Q: What does r²SCAN give for Ni3AgZn4 (R-3m)?
A: The position of the reflectivity dip is 440 nm and the dip reflectance is 35 %.

Task: estimate the r²SCAN result for Sc4GaCBi (Cmcm).
Answer: position of the reflectivity dip 570 nm and dip reflectance 40 %